Crystal & Symmetry & System & Functional & Result \\
\hline
CaInAlF6 & P312 & - & r2SCAN & mean electron mass 0.99 m_e \\
Sc$_2$ZnGeN$_4$ & #82 & lattice parameters set to ZnSc$_2$SnN$_4$ values & HSE06 & theoretical smallest direct gap 3.897 eV \\
Bi$_2$Mn$_2$Ba$_2$O & #194 & - & r²SCAN+rVV10 & gap slope with pressure -14.1 meV/GPa; theoretical gap slope with log volume 0.63 eV; theoretical least direct gap slope with log volume -0.60 eV; log moment slope with log volume 0.14; hydrostatic bulk modulus 44.4 GPa \\
In$_4$Sc$_3$Lu & #139 & - & optPBE-vdW & volume 23.3 Å³/atom \\